Simulation summary

At the DFT (r2SCAN) level, tetragonal Ni4RuGa5 in P4/mmm shows a bulk modulus of 184 GPa.
According to r²SCAN+rVV10, orthorhombic La3ZnO in Imma has a bulk modulus of 68 GPa.
According to DFT (r2SCAN), trigonal RhAuAl3 in P3m1 has a bulk modulus of 146 GPa.
According to r²SCAN+U, double perovskite Sr2MnTeO6 in P2_1/c has a bulk modulus of 134 GPa.